First-principles data

Crystal; Symmetry; Method; Result
Ca3Ni2Sn2; Pbcm; r2SCAN meta-GGA; "E_above_hull 11 meV/atom; cohesive energy of the solid 3.69 eV/atom; density of states at the Fermi level 0.42 per eV per atom; bare Sommerfeld coefficient 6.86 mJ/(mol K²); ρ 4.84 g/cm3; formation energy with SOC -0.533 eV/atom"
Ca6Cu2N; #14; r2SCAN meta-GGA; "E_above_hull 40 meV/atom; cohesive energy of the solid 3.10 eV/atom; density of states at the Fermi level 0.47 per eV per atom; bare Sommerfeld coefficient 9.90 mJ/(mol K²); ρ 2.61 g/cm3"
L12 Pt3Zn; #221; r2SCAN meta-GGA; "E_above_hull 0.0 meV/atom; cohesive energy of the solid 4.99 eV/atom; density of states at the Fermi level 0.91 per eV per atom; bare Sommerfeld coefficient 8.56 mJ/(mol K²); ρ 18.29 g/cm3; formation energy with SOC -0.339 eV/atom"
YBi3; Pmm2; r2SCAN+rVV10; "E_above_hull 83 meV/atom; cohesive energy of the solid 3.48 eV/atom; density of states at the Fermi level 0.08 per eV per atom; bare Sommerfeld coefficient 0.76 mJ/(mol K²); ρ 9.06 g/cm3; formation energy with SOC -0.461 eV/atom"
ScNbFe4; #216; r2SCAN meta-GGA; "E_above_hull 7 meV/atom; cohesive energy of the solid 4.96 eV/atom; density of states at the Fermi level 0.70 per eV per atom; bare Sommerfeld coefficient 9.96 mJ/(mol K²); ρ 7.10 g/cm3"
Y2HfN3; #139; r2SCAN meta-GGA; "E_above_hull 54 meV/atom; cohesive energy of the solid 6.75 eV/atom; density of states at the Fermi level 0.18 per eV per atom; bare Sommerfeld coefficient 2.52 mJ/(mol K²); ρ 8.18 g/cm3; formation energy with SOC -1.923 eV/atom"
ScPtGaGe; C2/m; r2SCAN meta-GGA; "E_above_hull 68 meV/atom; cohesive energy of the solid 4.95 eV/atom; density of states at the Fermi level 0.40 per eV per atom; bare Sommerfeld coefficient 3.80 mJ/(mol K²); ρ 9.37 g/cm3; formation energy with SOC -0.831 eV/atom"
SrPtSbO6; #149; r2SCAN meta-GGA; "E_above_hull 51 meV/atom; cohesive energy of the solid 4.60 eV/atom; density of states at the Fermi level 0.56 per eV per atom; bare Sommerfeld coefficient 11.79 mJ/(mol K²); ρ 6.42 g/cm3; formation energy with SOC -1.607 eV/atom"
La3PtAg2; #65; r2SCAN meta-GGA; "E_above_hull 44 meV/atom; cohesive energy of the solid 4.44 eV/atom; density of states at the Fermi level 0.85 per eV per atom; bare Sommerfeld coefficient 12.00 mJ/(mol K²); ρ 8.65 g/cm3; formation energy with SOC -0.566 eV/atom"
Y3Pd; #63; r2SCAN meta-GGA; "E_above_hull 22 meV/atom; cohesive energy of the solid 4.57 eV/atom; density of states at the Fermi level 0.85 per eV per atom; bare Sommerfeld coefficient 8.04 mJ/(mol K²); ρ 5.52 g/cm3"
BaMg5Sn2; #71; r2SCAN meta-GGA; "E_above_hull 23 meV/atom; cohesive energy of the solid 2.48 eV/atom; density of states at the Fermi level 0.23 per eV per atom; bare Sommerfeld coefficient 4.40 mJ/(mol K²); ρ 3.76 g/cm3; formation energy with SOC -0.341 eV/atom"
Ca2CoRu3Ge4; #115; r2SCAN meta-GGA; "E_above_hull 15 meV/atom; cohesive energy of the solid 4.83 eV/atom; density of states at the Fermi level 0.57 per eV per atom; bare Sommerfeld coefficient 13.3 mJ/(mol K²); ρ 6.92 g/cm3"